Crystal, Space group, Theory, Plasma energy [eV], rms Fermi velocity ⟨v_F²⟩^(1/2) [×10⁵ m/s], ρ0λ product [×10⁻¹⁶ Ω m²], Lowest free-carrier plasma energy [eV], Largest intraband plasma frequency [eV], Product of bulk resistivity and mean free path (ρ0λ) along the optimal axis [×10⁻¹⁶ Ω m²]
Zn6Cu5Ni, Cmmm, DFT (r2SCAN), 8.06, 10.5, 8.13, 7.84, 8.22, 7.88